Calculated properties

According to r2SCAN+U, an orthorhombic K2Fe(SO4)F3(1 1 0) slab (Pbcn, #60) (terminated by half a layer of O over K) has a tensile surface stress τ averaged over in-plane directions of 0.1 N/m. At the r2SCAN level, hexagonal intermetallic DyZnIn (P63/mmc, #194) shows a Dy-5d N(EF) per eV per Dy atom of 1.19, a Zn-3d N(EF) per eV per Zn atom of 0.019, an In-5s N(EF) per eV per In atom of 0.008 and an In-5p N(EF) per eV per In atom of 0.36. According to r2SCAN+rVV10, C12H11N3OS (P-1) has a hole effective mass at 2 degrees from the crystallographic a direction of 9.1 m_e. According to HISS, trigonal Sn4ZrS5Se5 (P3m1, #156) has a theoretical energy band gap of 1.38 eV. At the r2SCAN level, a rhombohedral strontium chromium oxide Sr3Cr2O8(01-15) slab (R-3m, #166) (terminated by O over 2 O) shows a workfunction of 4.02 eV. According to r2SCAN, a monoclinic sodium bismuth niobium oxide NaBi2NbO6(0 1 0) slab (P21/c, #14) (9.1 Å thick film) has an E_vac − E_VBM of 5.77 eV. According to r2SCAN, tetragonal intermetallic La2MgCu4Ga3 (P-4m2, #115) (remark: metallic, and in good metals electrons carry most of the heat) has a K/G of 3.01, a compressional wave velocity of 4.17 km s⁻¹, a vt of 2.00 km s⁻¹, a Debye-averaged speed of sound of 2.25 km s⁻¹, a Debye temp. of 251 K and a minimum lattice thermal conductivity κ_min of 0.64 W/(m·K). At the r2SCAN level, cubic francium potassium silver fluoride Fr2KAgF6 (Fm-3m, #225) shows an Ag-site μ_spin magnitude (incl. SOC) of 0.95 μ_B and a F-site μ_spin magnitude (incl. SOC) of 0.17 μ_B. According to r2SCAN, NdP3O9 (C2221) has an average electron effective mass of 0.60 m_e. According to r2SCAN shifted to the HSE06 gap, monoclinic K2ClF6 (C2/m, #12) has an E_onset (direct absorption, α = 10/μm) of 1.93 eV. At the r2SCAN level, orthorhombic Ti3NiIr2Ga2Al (Amm2, #38) shows a C11 of 279 GPa, a C12 of 117 GPa, a C13 of 125 GPa, a C22 of 326 GPa, a C23 of 138 GPa and a C33 of 323 GPa. At the r2SCAN+U+rVV10 level, monoclinic Fe2GeI8 (C2/m, #12) shows a valence-band separation Ev1 − Ev2 within the VBM spin channel of 0.00 eV. At the MACE-MPA-0+D3(BJ) (machine-learned potential) level, monoclinic BiSbAlS4Br (Cm, #8) ((001) biaxial strain, ε = -2.4%) shows an E_strain of 7.313 meV/atom and an average in-plane normal stress (+ tensile, − compressive) of -2.114 GPa. At the r2SCAN level, Zr5Ir4Co (P4/mmm) shows a theoretical energy band gap of 0.00 eV. At the r2SCAN level, monoclinic strontium aluminum oxide SrAl4O7 (C2/c, #15) shows a formation energy of -3.32 eV per atom. At the r2SCAN level, a configurationally random alloy of (Ba0.65Ca0.35)2CuO3 (Immm, #71) shows an average nearest-neighbor distance d(Ba–O) of 2.72 Å and an average nearest-neighbor distance d(Ca–O) of 2.56 Å. According to r2SCAN, Cs4AgCd3F12 (I4/mmm) has a Curie–Weiss temperature of -10 K. According to r2SCAN, DyCuIn (P-62m) has a Dy-5d N(EF) per eV per Dy atom of 0.57, a Cu-3d N(EF) per eV per Cu atom of 0.062, an In-5s N(EF) per eV per In atom of 0.019 and an In-5p N(EF) per eV per In atom of 0.27. According to HSE06, rhombohedral Ba4La2Ti3Nb2O18 (R-3m, #166) has a theoretical energy band gap of 3.83 eV. According to LDA, a 2D form of orthorhombic tungsten rhenium oxide WReO6 (Amm2, #38) (1-layer) has a density of states within about 0.2 eV of the Fermi energy of 0.370 states/eV per atom. At the r2SCAN level, orthorhombic yttrium iron rhodium boride Y2FeRh4B4 (Fmmm, #69) shows a σ_abs/V for a small spherical nanoparticle in water at λ = 400–700 nm of 15 μm²/μm³ and a σ_abs/V for a small spherical nanoparticle in water at λ = 700–1350 nm of 3.9 μm²/μm³. At the r2SCAN+rVV10 level, BaCuO2 (Cmmm) shows a density of states within about 0.4 eV of the Fermi energy of 0.201 states/eV per atom. According to LDA, tetragonal yttrium hafnium telluride Y2Hf3Te2 (I4/mmm, #139) (compare: mixture) has a DFT-LDA atomic volume of 23.89 Å3/atom and a LDA formation energy of -0.784 eV per atom. At the r2SCAN shifted to the HSE06 gap level, monoclinic strontium osmium oxide Sr2OsO6 (P21/c, #14) shows a refractive index at 589 nm in a direction 15° from the a axis of 2.54, a 589 nm refractive index for polarization 47° off the c-axis of 2.57 and an index of refraction for b-polarized light (589 nm) of 2.59. According to vdW-DF3-opt1, tetragonal CuTl2PSe2 (I-4m2, #119) has a density of states within about 0.2 eV of the Fermi energy of 0.120 states/eV per atom. According to HSE06, a lithium-on-zinc substitution in triclinic ZnGa3ON3 (P1, #1) (at (0.16, 0.82, 0.25), Wyckoff 1a) (remark: further charges may be stable) has a (1-/0) thermodynamic transition level above the valence band edge of 0.63 eV and a (1-/0) thermodynamic transition level below the conduction band edge of 1.98 eV. At the r2SCAN level, orthorhombic thulium manganese germanide TmMnGe (Pnma, #62) shows an unscreened plasma energy of the conduction electrons of 1.51 eV, a lowest plasmon excitation energy of 15.79 eV, a solar absorptivity of the opaque material of 52 %, a visible transmittance T_vis at a film thickness of 10 nm of 28 % and a mean imaginary part of the interband dielectric function from 800 to 2500 nm of 24. At the r2SCAN with HSE06's shift level, amorphous Nb55Ti24Hf21 oxide (remark: a learned potential made the glass) shows a theoretical Tauc optical gap of 4.162 eV and a real part of the refractive index at 633 nm of 2.260. At the r2SCAN level, carlfriesite (CaTe3O8) shows a formation energy of -1.54 eV per atom. At the r2SCAN level, K2LiCuH4 (Fddd) shows an a-axis hole mass mh,a of 1.6 m_e, a hole mass parallel to the c-axis of 3.2 m_e and a mh* (∥ b) of 10 m_e. According to r2SCAN with HSE06 band edges, β-Ga2O3(100) covered by Ir (remark: this method failed its lab check) has an electron injection barrier of 0.61 eV and a hole injection barrier of 3.57 eV. In experiments on Ir on Ga2O3 (β), the Schottky barrier for electrons is 1.29 eV (n-type, e-beam evaporated contact, ideality factor 1.45, I-V). According to r2SCAN, tetragonal intermetallic Cr8Fe (I4/mmm, #139) has a normalized volume derivative of the magnetic moment, (V/M)(dM/dV) of 1.71 and a B of 116 GPa.